The N_i defect in SrMg2N2 in P-3m1 was studied in r2SCAN with HSE06 band edges, where its ZPL energy for hole capture by the -1 charge state equals 1.82 eV, its structural relaxation energy after a defect of charge -1 captures a hole equals 0.74 eV, its mean phonon energy ħω for hole capture at q = -1 equals 81 meV, its HR factor S, lower limit (h⁺ capture, charge state -1) equals 9.1, its classical nonradiative hole-trapping barrier (defect charge -1 before capture) equals 0.40 eV and its PL band maximum ħω_max for radiative capture of a VBM hole in charge state -1 equals 1.09 eV.
Within r2SCAN+rVV10 with HSE06 band edges, the v_W defect in 2H-WSe2 is found to have a zero-phonon line energy E_ZPL for capture of an electron by the defect with charge 0 of 0.99 eV, a d_FC (electron capture, initial charge state 0) of 0.08 eV, a luminescence band maximum for radiative capture of an electron by the defect with charge 0 of 0.91 eV and a photoluminescence linewidth at 300 K for recombination of a conduction-band electron with the defect in charge state 0 of 0.15 eV.
The F_Se defect in MgZnSe2 in I-42d was studied in r2SCAN+rVV10 with HSE06 band edges, where its ZPL energy for hole capture by the -1 charge state equals 1.83 eV, its structural relaxation energy after a defect of charge -1 captures a hole equals 0.82 eV, its mean phonon energy ħω for hole capture at q = -1 equals 19 meV, its HR factor S, lower limit (h⁺ capture, charge state -1) equals 42.2, its classical nonradiative hole-trapping barrier (defect charge -1 before capture) equals 0.31 eV and its PL band maximum ħω_max for radiative capture of a VBM hole in charge state -1 equals 1.01 eV.
The Ni_Zr defect in La4Zr3O12 in P1 (site 1a at 0.84 0.7 0.46) was studied in r2SCAN with HSE06 band edges, where its zero-phonon line energy E_ZPL for capture of an electron by the defect with charge -1 equals 3.37 eV, its d_FC (electron capture, initial charge state -1) equals 1.30 eV, its average phonon energy ⟨ħω⟩ for electron trapping at a defect of charge -1 equals 63 meV, its lower bound on the electron–phonon coupling strength (Huang–Rhys S) for electron capture at defect charge -1 equals 20.5, its classical barrier for electron capture by multiphonon emission at a center of charge -1 equals 0.82 eV and its luminescence band maximum for radiative capture of an electron by the defect with charge -1 equals 2.07 eV.